Simulation summary

Calculations on HfTi2Si2 [P4/mbm] with DFT (PBEsol) yield a cell volume of 156.8 Å³, a number of formula units Z of 2 and a volume per atom of 15.68 Å³.
Calculations on Ag3Mg2F7 [I4/mmm] with r2SCAN meta-GGA yield a volume of the conventional unit cell (24 atoms) of 302.4 Å³.
With r2SCAN meta-GGA, we obtain for CuAlP4 [P41] a cell volume V of 454.3 Å³ and a number of formula units Z of 4.
With r2SCAN meta-GGA, we obtain for La2Pd2Se [P-3m1] a volume of the unit cell (Z = 1) of 135.1 Å³.